- NbSe4 (space group P4/mcc): r²SCAN+rVV10 surface energy of the lowest termination of the easiest face 0.22 J/m²